Q: What does rigid-ion Morse (force field) give for CaSrTi2O6 (space group P4/mmm, tetragonal)?
A: The volume of the unit cell is 117.3 Å³, the number of formula units Z is 1 and the volume per atom is 11.73 Å³.

Q: What does r2SCAN+U give for V5F12 (space group P3, trigonal)?
A: The volume of the unit cell (Z = 1) is 213.9 Å³.